Calculated properties

Compound, Space group, Theory, Result
Th2ZnAl3, "P6/mmm, no. 191", DFT-r2SCAN, unit cell volume 277.9 Å³; number of atoms in the cell 12; volume per atom 23.16 Å³
HfPtSi, "Pnma, no. 62", MACE-MPA-0 (machine-learned potential), unit cell volume (Z = 4) 195.1 Å³
MgTi2O4, Cmcm, SOGGA11, unit cell volume 278.1 Å³; number of atoms in the cell 28; volume per atom 9.931 Å³
La3SnO, Imm2, DFT-r2SCAN, unit cell volume 283.1 Å³; number of formula units Z 2; volume per atom 28.31 Å³
Mg2PN3, "Cmce, no. 64", DFT-r2SCAN, unit cell volume (Z = 8) 483.4 Å³
L12 Ni3Mn, -, PW91, unit cell volume (Z = 1) 45.28 Å³
LiYTe2, "P-3m1, no. 164", MACE-MPA-0 (machine-learned potential), unit cell volume 115.6 Å³; number of formula units Z 1
TbPoF, "P213, no. 198", DFT-r2SCAN, unit cell volume 281.3 Å³; number of formula units Z 4
Ag5GeVO7, "P21, no. 4", DFT-r2SCAN, unit cell volume (28 atoms) 408.2 Å³; volume per atom 14.58 Å³
NaTl-type LiZn, Fd-3m, PET-OMat-S (machine-learned potential), unit cell volume (Z = 8) 233.3 Å³
Mn3FeCo2Ni6, "Pmm2, no. 25", DFT-PBEsol, unit cell volume 128.6 Å³; number of atoms in the cell 12; volume per atom 10.72 Å³
PtHgSi, F-43m, SevenNet-l3i5 (machine-learned potential), unit cell volume (12 atoms) 235.6 Å³; volume per atom 19.63 Å³
strontium titanate (SrTiO3), "P3m1, no. 156", MACE-MPA-0 (machine-learned potential), unit cell volume (Z = 1) 64.58 Å³
AgIrO3, "Pmma, no. 51", r²SCANh, unit cell volume 122.7 Å³; number of atoms in the cell 10; volume per atom 12.27 Å³
ordered Ga0.5Al0.5Te, "P-6m2, no. 187", DFT-HSE06, unit cell volume (8 atoms) 269.2 Å³
Co2AgCu, "P2/m, no. 10", EAM (force field), unit cell volume (4 atoms) 52.29 Å³; volume per atom 13.07 Å³